Simulation summary

* CuAg2 (P4/nmm): r²SCAN ω<sub>p</sub> 8.26 eV, RMS Fermi velocity 12.4 ×10⁵ m/s, figure of merit ρ<sub>0λ</sub> 9.22 ×10⁻¹⁶ Ω m², lowest plasma frequency ω<sub>p</sub> 8.09 eV, largest principal value of ω<sub>p</sub> 8.60 eV, resistivity–mean free path product along the best axis 9.15 ×10⁻¹⁶ Ω m²
* cubic CaCu<sub>4</sub>Au (F-43m): r²SCAN ω<sub>p</sub> 5.39 eV, RMS Fermi velocity 6.08 ×10⁵ m/s, figure of merit ρ<sub>0λ</sub> 12.1 ×10⁻¹⁶ Ω m²
* orthorhombic Ti<sub>4</sub>Mo<sub>3</sub>Pd (Pmmm): r²SCAN ω<sub>p</sub> 5.36 eV, RMS Fermi velocity 4.09 ×10⁵ m/s, figure of merit ρ<sub>0λ</sub> 7.53 ×10⁻¹⁶ Ω m², lowest plasma frequency ω<sub>p</sub> 4.15 eV, largest principal value of ω<sub>p</sub> 6.49 eV, resistivity–mean free path product along the best axis 5.45 ×10⁻¹⁶ Ω m²
* monoclinic MnAu<sub>3</sub>In (P2<sub>1</sub>/m): r²SCAN ω<sub>p</sub> 5.16 eV, RMS Fermi velocity 8.43 ×10⁵ m/s, figure of merit ρ<sub>0λ</sub> 16.6 ×10⁻¹⁶ Ω m², lowest plasma frequency ω<sub>p</sub> 2.93 eV, largest principal value of ω<sub>p</sub> 6.20 eV, resistivity–mean free path product along the best axis 11.9 ×10⁻¹⁶ Ω m²
* hexagonal FeGa<sub>2</sub>Al<sub>6</sub> (P-62m): r²SCAN ω<sub>p</sub> 4.85 eV, RMS Fermi velocity 7.84 ×10⁵ m/s, figure of merit ρ<sub>0λ</sub> 17.4 ×10⁻¹⁶ Ω m², lowest plasma frequency ω<sub>p</sub> 2.91 eV, largest principal value of ω<sub>p</sub> 7.32 eV, resistivity–mean free path product along the best axis 8.10 ×10⁻¹⁶ Ω m²
* tetragonal La<sub>4</sub>GeS<sub>3</sub> (I4/mmm): r2SCAN+rVV10 ω<sub>p</sub> 3.73 eV, RMS Fermi velocity 6.13 ×10⁵ m/s, figure of merit ρ<sub>0λ</sub> 22.4 ×10⁻¹⁶ Ω m², lowest plasma frequency ω<sub>p</sub> 3.45 eV, largest principal value of ω<sub>p</sub> 3.87 eV, resistivity–mean free path product along the best axis 21.1 ×10⁻¹⁶ Ω m²
* Ni2TaGa (Fm-3m): r²SCAN ω<sub>p</sub> 4.18 eV, RMS Fermi velocity 4.30 ×10⁵ m/s, figure of merit ρ<sub>0λ</sub> 12.3 ×10⁻¹⁶ Ω m²
* hexagonal Sc<sub>3</sub>Rh<sub>3</sub>Ge<sub>2</sub>As (P-62m): r²SCAN ω<sub>p</sub> 3.60 eV, RMS Fermi velocity 4.57 ×10⁵ m/s, figure of merit ρ<sub>0λ</sub> 19.3 ×10⁻¹⁶ Ω m², lowest plasma frequency ω<sub>p</sub> 1.65 eV, largest principal value of ω<sub>p</sub> 5.78 eV, resistivity–mean free path product along the best axis 7.95 ×10⁻¹⁶ Ω m²
* Sc2Cu4Zn5 (Fmmm): r²SCAN ω<sub>p</sub> 3.34 eV, RMS Fermi velocity 4.37 ×10⁵ m/s, figure of merit ρ<sub>0λ</sub> 20.6 ×10⁻¹⁶ Ω m², lowest plasma frequency ω<sub>p</sub> 3.03 eV, largest principal value of ω<sub>p</sub> 3.61 eV, resistivity–mean free path product along the best axis 17.6 ×10⁻¹⁶ Ω m²
* monoclinic La<sub>3</sub>Pt<sub>3</sub>Al<sub>8</sub> (C2/m): r²SCAN ω<sub>p</sub> 2.76 eV, RMS Fermi velocity 3.62 ×10⁵ m/s, figure of merit ρ<sub>0λ</sub> 26.1 ×10⁻¹⁶ Ω m², lowest plasma frequency ω<sub>p</sub> 2.22 eV, largest principal value of ω<sub>p</sub> 3.25 eV, resistivity–mean free path product along the best axis 17.7 ×10⁻¹⁶ Ω m²
* orthorhombic Ir<sub>6</sub>Zn<sub>5</sub>Si (Immm): r²SCAN ω<sub>p</sub> 6.37 eV, RMS Fermi velocity 8.43 ×10⁵ m/s, figure of merit ρ<sub>0λ</sub> 10.5 ×10⁻¹⁶ Ω m², lowest plasma frequency ω<sub>p</sub> 6.14 eV, largest principal value of ω<sub>p</sub> 6.63 eV, resistivity–mean free path product along the best axis 9.97 ×10⁻¹⁶ Ω m²
* tetragonal BaRhPdSb<sub>2</sub> (P4/nmm): r²SCAN ω<sub>p</sub> 3.89 eV, RMS Fermi velocity 4.79 ×10⁵ m/s, figure of merit ρ<sub>0λ</sub> 16.5 ×10⁻¹⁶ Ω m², lowest plasma frequency ω<sub>p</sub> 1.13 eV, largest principal value of ω<sub>p</sub> 4.70 eV, resistivity–mean free path product along the best axis 11.4 ×10⁻¹⁶ Ω m²
* orthorhombic YSn<sub>3</sub> (Amm2): r²SCAN ω<sub>p</sub> 4.46 eV, RMS Fermi velocity 6.83 ×10⁵ m/s, figure of merit ρ<sub>0λ</sub> 18.1 ×10⁻¹⁶ Ω m², lowest plasma frequency ω<sub>p</sub> 3.23 eV, largest principal value of ω<sub>p</sub> 5.06 eV, resistivity–mean free path product along the best axis 14.2 ×10⁻¹⁶ Ω m²
* cubic TaNi<sub>4</sub>Pt (F-43m): r²SCAN ω<sub>p</sub> 3.28 eV, RMS Fermi velocity 3.02 ×10⁵ m/s, figure of merit ρ<sub>0λ</sub> 14.7 ×10⁻¹⁶ Ω m², transport spin polarization -24 %
* cubic CrPd<sub>3</sub>H (Pm-3m): r²SCAN ω<sub>p</sub> 4.22 eV, RMS Fermi velocity 3.64 ×10⁵ m/s, figure of merit ρ<sub>0λ</sub> 12.3 ×10⁻¹⁶ Ω m²
* monoclinic SrRhCu (C2/m): r²SCAN ω<sub>p</sub> 3.17 eV, RMS Fermi velocity 3.89 ×10⁵ m/s, figure of merit ρ<sub>0λ</sub> 21.0 ×10⁻¹⁶ Ω m², lowest plasma frequency ω<sub>p</sub> 2.08 eV, largest principal value of ω<sub>p</sub> 4.05 eV, resistivity–mean free path product along the best axis 11.8 ×10⁻¹⁶ Ω m²
* rock-salt GdP: r²SCAN ω<sub>p</sub> 1.49 eV, RMS Fermi velocity 5.11 ×10⁵ m/s, figure of merit ρ<sub>0λ</sub> 119 ×10⁻¹⁶ Ω m²; vs experiment: plasma energy 1.53 eV (single crystal, 300 K, free-electron part after removing interband transitions; sample-dependent carrier density, Kramers-Kronig reflectivity analysis)
* orthorhombic ZrTi<sub>5</sub>Ni<sub>6</sub> (Cmmm): r²SCAN ω<sub>p</sub> 4.19 eV, RMS Fermi velocity 3.70 ×10⁵ m/s, figure of merit ρ<sub>0λ</sub> 10.9 ×10⁻¹⁶ Ω m², lowest plasma frequency ω<sub>p</sub> 2.19 eV, largest principal value of ω<sub>p</sub> 5.00 eV, resistivity–mean free path product along the best axis 7.47 ×10⁻¹⁶ Ω m²
* monoclinic Ba<sub>4</sub>AuIn (C2/c): r²SCAN ω<sub>p</sub> 1.56 eV, RMS Fermi velocity 2.15 ×10⁵ m/s, lowest plasma frequency ω<sub>p</sub> 1.36 eV, largest principal value of ω<sub>p</sub> 1.81 eV
* rhombohedral SrCoO<sub>3</sub> (R-3m): r2SCAN+U ω<sub>p</sub> 3.62 eV, RMS Fermi velocity 4.83 ×10⁵ m/s, lowest plasma frequency ω<sub>p</sub> 3.61 eV, largest principal value of ω<sub>p</sub> 3.65 eV
* monoclinic K<sub>3</sub>Pu<sub>2</sub>HfSe<sub>6</sub> (C2/m): r2SCAN+rVV10 ω<sub>p</sub> 0.62 eV, RMS Fermi velocity 0.86 ×10⁵ m/s, figure of merit ρ<sub>0λ</sub> 131 ×10⁻¹⁶ Ω m², lowest plasma frequency ω<sub>p</sub> 0.28 eV, largest principal value of ω<sub>p</sub> 0.86 eV, resistivity–mean free path product along the best axis 66.5 ×10⁻¹⁶ Ω m²
* Ca3Au7Sn2Ge2 (Imm2): r²SCAN ω<sub>p</sub> 3.77 eV, RMS Fermi velocity 5.88 ×10⁵ m/s, figure of merit ρ<sub>0λ</sub> 22.2 ×10⁻¹⁶ Ω m², lowest plasma frequency ω<sub>p</sub> 3.14 eV, largest principal value of ω<sub>p</sub> 4.59 eV, resistivity–mean free path product along the best axis 16.1 ×10⁻¹⁶ Ω m²
* cubic HfNi<sub>7</sub> (Fm-3m): r²SCAN ω<sub>p</sub> 3.51 eV, RMS Fermi velocity 2.53 ×10⁵ m/s, figure of merit ρ<sub>0λ</sub> 12.3 ×10⁻¹⁶ Ω m², transport spin polarization 8 %
* tetragonal Ba<sub>2</sub>RhO<sub>4</sub> (I4/mmm): r²SCAN ω<sub>p</sub> 2.60 eV, RMS Fermi velocity 3.14 ×10⁵ m/s, figure of merit ρ<sub>0λ</sub> 25.6 ×10⁻¹⁶ Ω m², lowest plasma frequency ω<sub>p</sub> 0.27 eV, largest principal value of ω<sub>p</sub> 3.18 eV, resistivity–mean free path product along the best axis 17.2 ×10⁻¹⁶ Ω m²
* hexagonal Zr<sub>3</sub>RuAl<sub>3</sub>Si<sub>2</sub> (P-62m): r²SCAN ω<sub>p</sub> 2.85 eV, RMS Fermi velocity 3.19 ×10⁵ m/s, figure of merit ρ<sub>0λ</sub> 22.8 ×10⁻¹⁶ Ω m², lowest plasma frequency ω<sub>p</sub> 2.76 eV, largest principal value of ω<sub>p</sub> 3.02 eV, resistivity–mean free path product along the best axis 16.0 ×10⁻¹⁶ Ω m²
* cubic YScRh<sub>2</sub> (Fm-3m): r²SCAN ω<sub>p</sub> 4.80 eV, RMS Fermi velocity 6.65 ×10⁵ m/s, figure of merit ρ<sub>0λ</sub> 14.7 ×10⁻¹⁶ Ω m²
* orthorhombic RhPtZn<sub>6</sub> (Fmmm): r²SCAN ω<sub>p</sub> 6.26 eV, RMS Fermi velocity 8.08 ×10⁵ m/s, figure of merit ρ<sub>0λ</sub> 10.7 ×10⁻¹⁶ Ω m², lowest plasma frequency ω<sub>p</sub> 5.46 eV, largest principal value of ω<sub>p</sub> 6.80 eV, resistivity–mean free path product along the best axis 9.23 ×10⁻¹⁶ Ω m²
* Mn2Co3Zn3 (Pmmm): r²SCAN ω<sub>p</sub> 4.80 eV, RMS Fermi velocity 6.21 ×10⁵ m/s, figure of merit ρ<sub>0λ</sub> 15.4 ×10⁻¹⁶ Ω m², lowest plasma frequency ω<sub>p</sub> 4.31 eV, largest principal value of ω<sub>p</sub> 5.55 eV, resistivity–mean free path product along the best axis 11.6 ×10⁻¹⁶ Ω m²
* rhombohedral LaNi<sub>2</sub>Zn (R-3m): r²SCAN ω<sub>p</sub> 3.83 eV, RMS Fermi velocity 4.34 ×10⁵ m/s, figure of merit ρ<sub>0λ</sub> 15.8 ×10⁻¹⁶ Ω m², lowest plasma frequency ω<sub>p</sub> 2.75 eV, largest principal value of ω<sub>p</sub> 4.28 eV, resistivity–mean free path product along the best axis 13.3 ×10⁻¹⁶ Ω m²
* tetragonal CaYPt<sub>2</sub> (P4/mmm): r²SCAN ω<sub>p</sub> 6.15 eV, RMS Fermi velocity 8.77 ×10⁵ m/s, figure of merit ρ<sub>0λ</sub> 11.8 ×10⁻¹⁶ Ω m², lowest plasma frequency ω<sub>p</sub> 6.12 eV, largest principal value of ω<sub>p</sub> 6.21 eV, resistivity–mean free path product along the best axis 11.4 ×10⁻¹⁶ Ω m²
* monoclinic Sc<sub>4</sub>Ti<sub>2</sub>C<sub>3</sub>S<sub>3</sub> (C2/c): r²SCAN ω<sub>p</sub> 3.16 eV, RMS Fermi velocity 4.08 ×10⁵ m/s, figure of merit ρ<sub>0λ</sub> 20.8 ×10⁻¹⁶ Ω m², lowest plasma frequency ω<sub>p</sub> 0.61 eV, largest principal value of ω<sub>p</sub> 3.91 eV, resistivity–mean free path product along the best axis 13.7 ×10⁻¹⁶ Ω m²
* rhombohedral Ta<sub>6</sub>Mo (R-3m): r²SCAN ω<sub>p</sub> 6.42 eV, RMS Fermi velocity 5.08 ×10⁵ m/s, figure of merit ρ<sub>0λ</sub> 6.61 ×10⁻¹⁶ Ω m², lowest plasma frequency ω<sub>p</sub> 6.25 eV, largest principal value of ω<sub>p</sub> 6.51 eV, resistivity–mean free path product along the best axis 6.23 ×10⁻¹⁶ Ω m²